DFT results

DFT (r2SCAN) predicts that Zr3O3N2 (Cmcm) has a Fröhlich α (electrons) of 1.96, an electron polaron binding energy of 172 meV, an electron polaron effective mass of 1.6 m0 and an average energy of the polar longitudinal-optic modes of 86 meV. r2SCAN + spin-orbit coupling gives hole carriers in CdCu2GeTe3S (Cm) (remark: The undoped crystal's own electrons and holes change the coefficient by 10 μV/K or more up to 10¹⁸ per cm³ at 300 K, up to 10¹⁹ at 600 K and up to 10²⁰ at 900 K, and the second set's often at heavier doping and lower temperature too. Those values, of which some even have their sign reversed, hang on the gap, and on giving electrons and holes the same relaxation time. r2SCAN usually makes a gap too narrow. HSE06 gives these bands a gap of 0.66 eV) a maximum power factor divided by relaxation time at room temperature of 7.5 ×10¹⁰ W/(m K² s), a maximum power factor divided by relaxation time at 600 K of 27 ×10¹⁰ W/(m K² s) and a maximum power factor divided by relaxation time at 900 K of 49 ×10¹⁰ W/(m K² s). PBEsol+DMFT gives AgNi7 (Fm-3m) (at the lattice parameters of Cu7Ag) a largest persistent d-electron local moment in the paramagnet of 0.443 μB, a largest instantaneous d-shell magnetic moment of 1.044 μB and a mass enhancement factor of 2.986. DFT (r2SCAN) gives MoEuO4Br (P-1) an ω_p of 0.89 eV, a v_F,rms of 1.16 ×10⁵ m/s, a ρ·λ of 178 ×10⁻¹⁶ Ω m², a min. plasma freq. of 0.12 eV, a largest principal plasma frequency of 1.52 eV and a ρ × λ (best axis) of 72.5 ×10⁻¹⁶ Ω m².